First-principles data

Q: What does Boltzmann equation in r2SCAN+rVV10 give for tetragonal Ra4Bi2O (space group I4mm, No. 107)?
A: The relative coherence contribution to the lattice thermal conductivity at 300 K (dispersion-corrected r2SCAN) is 8.70 %, the max-to-min anisotropy ratio of the phonon thermal conductivity at 300 K from r²SCAN BTE calculations is 1.75, the lattice thermal conductivity along the least conductive direction at 300 K (BTE, r2SCAN) is 0.61 W/m·K, the mean phonon Γ/ω (r2SCAN+vdW, 300 K) is 3.5 % and the average lattice thermal conductivity at 300 K from the Boltzmann transport equation with r2SCAN is 0.92 W/m·K.

Q: What does Boltzmann equation in r2SCAN+rVV10 give for orthorhombic CsRbCdSiSe4 (space group I222, No. 23)?
A: The relative coherence contribution to the lattice thermal conductivity at 300 K (dispersion-corrected r2SCAN) is 15 %, the max-to-min anisotropy ratio of the phonon thermal conductivity at 300 K from r²SCAN BTE calculations is 2.64, the lattice thermal conductivity along the least conductive direction at 300 K (BTE, r2SCAN) is 0.52 W/m·K, the mean phonon Γ/ω (r2SCAN+vdW, 300 K) is 4.2 % and the average lattice thermal conductivity at 300 K from the Boltzmann transport equation with r2SCAN is 0.82 W/m·K.